{"compound": "Ru-Rh-Al compound RuRh4Al5", "space_group": "P4/mmm, #123", "method": "DFT (PBEsol)", "unit cell volume (Z = 1) [Å³]": 131.2}
{"compound": "La2PSe", "space_group": "R-3m", "method": "r²SCAN+D3(BJ)-ATM", "unit cell volume (hexagonal axes) [Å³]": 334.3, "number of atoms in the cell": 12, "volume per atom [Å³]": 27.86}
{"compound": "D019 MoRh3", "method": "DFT (PBE)", "volume of the conventional unit cell [Å³]": 114.3, "number of atoms in the cell": 8}
{"compound": "CdMnZnTe3 (cadmium manganese zinc telluride)", "space_group": "Imm2, #44", "method": "PET-OMat-S (machine-learned potential)", "unit cell volume (Z = 2) [Å³]": 389.7}
{"compound": "SrNiYTaO6", "space_group": "F-43m, #216", "method": "SCAN+rVV10", "conventional cell volume [Å³]": 481.4, "number of formula units Z": 4, "volume per atom [Å³]": 12.03}
{"compound": "TaVCSn", "space_group": "Pmm2, #25", "method": "DFT (PBE)", "conventional cell volume [Å³]": 69.90, "number of atoms in the cell": 4}
{"compound": "Ti3Ru3IrRh2Al3", "space_group": "Imm2, #44", "method": "BEEF-vdW", "unit cell volume (Z = 2) [Å³]": 340.4}
{"compound": "Y2Se3", "space_group": "R-3m", "method": "PBE+D3(BJ)", "volume of the conventional unit cell (hexagonal axes, 15 atoms) [Å³]": 412.4, "volume per atom [Å³]": 27.50}
{"compound": "Hf-Ta-Re compound HfTaRe", "space_group": "Imma, #74", "method": "DFT (PBE)", "conventional cell volume (Z = 4) [Å³]": 224.4}
{"compound": "LaRhNiP2 (lanthanum rhodium nickel phosphide)", "space_group": "P4/nmm, #129", "method": "DFT (PBEsol)", "cell volume [Å³]": 155.8, "number of formula units Z": 2}
{"compound": "Cu2CaGeSe4", "space_group": "I-42m, #121", "method": "OFR2", "unit cell volume (Z = 2) [Å³]": 375.6}
{"compound": "zircon-type ZrSiO4", "method": "rigid-ion Morse (force field)", "cell volume [Å³]": 262.0, "number of formula units Z": 4}
{"compound": "Ce2InBr8 (cerium indium bromide)", "space_group": "C2/m, #12", "method": "r²SCAN+U", "conventional cell volume (Z = 2) [Å³]": 755.0}
{"compound": "TaAsO4", "space_group": "P21/c", "method": "DFT (r2SCAN)", "conventional cell volume (Z = 4) [Å³]": 324.5}
{"compound": "Pb2Zn2S3Se", "space_group": "P3m1, #156", "method": "hybrid DFT (HSE06)", "unit cell volume (8 atoms) [Å³]": 221.4, "volume per atom [Å³]": 27.67}
{"compound": "Y2Ga2AlN5 (yttrium gallium aluminum nitride)", "space_group": "Cm, #8", "method": "DFT (PBEsol)", "cell volume (Z = 2) [Å³]": 238.2, "volume per atom [Å³]": 11.91}
{"compound": "Hf-Mo-Ru compound Hf2MoRu", "space_group": "P4/mmm, #123", "method": "DFT (r2SCAN)", "cell volume [Å³]": 69.40, "number of formula units Z": 1}
{"compound": "K2Li2Cd2Se3S", "space_group": "C2, #5", "method": "r²SCAN+D3(BJ)", "unit cell volume [Å³]": 490.3, "number of formula units Z": 2, "volume per atom [Å³]": 24.51}
{"compound": "BiTe (bismuth telluride)", "space_group": "P6_3/mmc, #194", "method": "GFN1-xTB (tight binding)", "volume of the unit cell (4 atoms) [Å³]": 118.8, "volume per atom [Å³]": 29.70}
{"compound": "MgCdZn2Se4 (magnesium cadmium zinc selenide)", "space_group": "I-42m, #121", "method": "MACE-MPA-0 (machine-learned potential)", "cell volume [Å³]": 417.3, "number of formula units Z": 2}
{"compound": "Cs5KS2", "space_group": "I4/mcm", "method": "DFT (PBE)", "unit-cell volume (32 atoms) [Å³]": 2084}
{"compound": "Sn5CdO6", "space_group": "Pm", "method": "PBE+D3(BJ)", "volume of the unit cell [Å³]": 208.1, "number of formula units Z": 1, "volume per atom [Å³]": 17.34}
{"compound": "hR24-WB3", "space_group": "R-3m, #166", "method": "DFT (r2SCAN)", "volume of the unit cell (hexagonal axes) [Å³]": 219.4, "number of formula units Z": 6}
{"compound": "Li-Pd-Ag compound LiPd2Ag", "space_group": "I4/mmm, #139", "method": "DFT (r2SCAN)", "volume of the conventional unit cell [Å³]": 239.5, "number of atoms in the cell": 16}
{"compound": "Si7C", "space_group": "I-42m", "method": "DFT (PBE)", "unit-cell volume (Z = 2) [Å³]": 278.2, "volume per atom [Å³]": 17.39}
{"compound": "PbSb3 (lead antimonide)", "space_group": "R-3m, #166", "method": "PET-MAD-S 1.6 (machine-learned potential)", "conventional cell volume (hexagonal axes, Z = 6) [Å³]": 786.7}
{"compound": "Ga4PN3", "space_group": "P-43m", "method": "revPBE+D3(BJ)", "conventional cell volume (Z = 1) [Å³]": 107.7}
{"compound": "Cd5HgSe3Te3", "space_group": "P3m1, #156", "method": "Stillinger-Weber (force field)", "cell volume (Z = 1) [Å³]": 369.4, "volume per atom [Å³]": 30.78}
{"compound": "Mg-Y-Zn compound Mg3YZn4", "space_group": "P4/mmm, #123", "method": "PET-OMAD-S (machine-learned potential)", "unit cell volume [Å³]": 146.7, "number of formula units Z": 1}
{"compound": "α-SrSiO3", "space_group": "C2/c", "method": "PET-OMat-S (machine-learned potential)", "unit cell volume [Å³]": 922.8, "number of formula units Z": 12, "volume per atom [Å³]": 15.38}
{"compound": "TiF2 (titanium fluoride)", "space_group": "Fm-3m, #225", "method": "MACE-MPA-0 (machine-learned potential)", "conventional cell volume [Å³]": 140.7, "number of formula units Z": 4}
{"compound": "matlockite-type PbBrF", "method": "rev-vdW-DF2", "conventional cell volume [Å³]": 133.9, "number of formula units Z": 2}